Calculated properties

1. SrMg4AgIn2 in R-3m: r2SCAN meta-GGA ε_1 at 633 nm -15, imaginary part of the relative permittivity at 633 nm 35
2. rhombohedral CaHf₄N₅ in R3̄m: r2SCAN meta-GGA ε_1 at 633 nm -10, imaginary part of the relative permittivity at 633 nm 1.8
3. hexagonal Co₃GaHf₂ in P6₃/mmc: r2SCAN meta-GGA ε_1 at 633 nm 0.60, imaginary part of the relative permittivity at 633 nm 24
4. tetragonal As₂Pd₇Sn in I4/mmm: r2SCAN meta-GGA ε_1 at 633 nm -7.3, imaginary part of the relative permittivity at 633 nm 16
5. monoclinic Ag₂Au₄Sr₃ in C2/m: r2SCAN meta-GGA ε_1 at 633 nm -3.0, imaginary part of the relative permittivity at 633 nm 13
6. hexagonal In₄Ni₂Y₃ in P6̄: r2SCAN meta-GGA ε_1 at 633 nm 2.4, imaginary part of the relative permittivity at 633 nm 25
7. CaCoGe2 in Cmcm: r2SCAN meta-GGA ε_1 at 633 nm 2.7, imaginary part of the relative permittivity at 633 nm 11
8. trigonal Ir₃Mg₂Sn in P3̄m1: r2SCAN meta-GGA ε_1 at 633 nm -0.17, imaginary part of the relative permittivity at 633 nm 18
9. tetragonal BaGe₂IrPd in I4̄m2: r2SCAN meta-GGA ε_1 at 633 nm -3.4, imaginary part of the relative permittivity at 633 nm 13
10. CaPd2Au10 in Fmmm: r2SCAN meta-GGA ε_1 at 633 nm -6.9, imaginary part of the relative permittivity at 633 nm 15
11. hexagonal BiGaMg₁₄ in P6̄m2: r2SCAN meta-GGA ε_1 at 633 nm -33, imaginary part of the relative permittivity at 633 nm 19
12. tetragonal HfMoNbZn in P4mm: r2SCAN meta-GGA ε_1 at 633 nm 1.9, imaginary part of the relative permittivity at 633 nm 25
13. HfNiAu in I4mm: r2SCAN meta-GGA ε_1 at 633 nm 15, imaginary part of the relative permittivity at 633 nm 13
14. hexagonal Ga₃In in P6₃/mmc: r2SCAN meta-GGA ε_1 at 633 nm -56, imaginary part of the relative permittivity at 633 nm 15
15. Ti3Nb in P63/mmc: r2SCAN meta-GGA ε_1 at 633 nm -0.68, imaginary part of the relative permittivity at 633 nm 29
16. orthorhombic AgIn₂La in Cmcm: r2SCAN meta-GGA ε_1 at 633 nm -2.6, imaginary part of the relative permittivity at 633 nm 14
17. trigonal BaCaCu₂Ga₂ in P3̄m1: r2SCAN meta-GGA ε_1 at 633 nm -7.8, imaginary part of the relative permittivity at 633 nm 12
18. ScPd2ZnAl2 in P-3m1: r2SCAN meta-GGA ε_1 at 633 nm -9.1, imaginary part of the relative permittivity at 633 nm 14
19. cubic Fe₃Ti in Fm3̄m: r2SCAN meta-GGA ε_1 at 633 nm 7.3, imaginary part of the relative permittivity at 633 nm 22
20. trigonal Al₂GaPd₂ in P3̄m1: r2SCAN meta-GGA ε_1 at 633 nm -4.5, imaginary part of the relative permittivity at 633 nm 17
21. orthorhombic FeO₄Pt in Cmmm: r2SCAN+U ε_1 at 633 nm 6.1, imaginary part of the relative permittivity at 633 nm 2.8
22. Ti2PdN in P63/mmc: r2SCAN meta-GGA ε_1 at 633 nm -5.8, imaginary part of the relative permittivity at 633 nm 19
23. hexagonal Cr₃SiTa₂ in P6₃/mmc: r2SCAN meta-GGA ε_1 at 633 nm 3.2, imaginary part of the relative permittivity at 633 nm 33
24. orthorhombic IrRhZn₆ in Pmm2: r2SCAN meta-GGA ε_1 at 633 nm -3.0, imaginary part of the relative permittivity at 633 nm 20